Calculated properties

Task: estimate the r2SCAN+rVV10 result for CuIn3Sb2Te2 [P-4m2].
Answer: formation energy from the elements -0.26 eV per atom

Q: What does r2SCAN+rVV10 give for the (110) surface of Zn3BeTe4 [P-43m] (ending in Te over 2 Zn, from the bulk band edges)?
A: The surface ionization energy is 5.36 eV.

Task: estimate the r2SCAN result for MoCrIr6 [P4/mmm].
Answer: formation energy from the elements -0.30 eV per atom

Q: What does PBEsol give for GeSi9 [R3m]?
A: The bulk modulus is 91 GPa.

Q: What does HSE06 give for gamma-molybdenum monocarbide [P-6m2] ((10-10) biaxial strain, ε = +3%)?
A: The lowest ω_opt(Γ) (< 0 if imaginary) is 435.5 1/cm.

Task: estimate the r2SCAN+rVV10 result for C4H7N5O [P-1].
Answer: electron density-of-states effective mass 2.4 m0, Nc at 300 K 9.3e+19 per cm³, ΔE to next CB 0.31 eV, hole effective mass mh* 3.8 m0, effective hole mass for density of states calculations 4.3 m0 and valence band effective density of states Nv at 300 K 2.2e+20 per cm³

Task: estimate the PET-OMat-S (machine-learned potential) result for Mg2Rh6C [Fm-3m].
Answer: lowest ω_opt(Γ) (< 0 if imaginary) 104.4 1/cm

Q: What does r2SCAN+rVV10 give for La6RuSe5 [C2/m]?
A: The Se 4p orbital occupancy per atom is 4.5 and the Se 4p-band center vs. EF (occupied states) is -4.12 eV.

Q: What does r2SCAN+U give for manganese gallate (MnGa2O4) [Imma]?
A: The mean free path at which the normalized cumulative κph reaches 0.5 at 300 K in r²SCAN+U BTE calculations is 123.6 nm and the 4-phonon to total scattering rate ratio τ_4ph⁻¹/τ_tot⁻¹ for heat-carrying modes (phonon BTE, r2SCAN+U, 300 K) is 4.8 %.

Task: estimate the r2SCAN result for Bi6ZnO7(PO4)2 [C2].
Answer: bulk modulus 58 GPa

Q: What does r2SCAN with HSE06 band edges give for Cu on Y's site in 2H-YCuO2 [P63/mmc] (remark: further charges may be stable)?
A: The zero-phonon line (ZPL) for hole capture at q = -2 is 2.06 eV.

Q: What does r2SCAN give for BaEuSn [Pnma]?
A: The absolute value of the nuclear quadrupole coupling constant of europium is 63.7 MHz, the highest Eu NQR frequency is 19.1 MHz, the electric field gradient Vzz at Sn is -1.76 ×10²¹ V/m² and the electric field gradient asymmetry η at the tin nucleus is 0.88.